DFT results

| crystal | symmetry | functional | result |
|---|---|---|---|
| MgCd2ZnSe4 | I-4 | r2SCAN+rVV10 | Mg-projected mean phonon frequency 254 cm-1; Cd-projected mean phonon frequency 100 cm-1; Zn-projected mean phonon frequency 143 cm-1; Se-projected mean phonon frequency 149 cm-1 |
| GeLi2O4Rb2 | P-1 | r2SCAN | Rb-projected mean phonon frequency 85 cm-1; Li-projected mean phonon frequency 443 cm-1; Ge-projected mean phonon frequency 289 cm-1; O-projected mean phonon frequency 402 cm-1 |